With r2SCAN, we obtain for the monoclinic Nd₈O₉Se₃(221̄) surface [P2₁/m, No. 11] an E_ad (intact CH₄, r2SCAN) of -0.27 eV.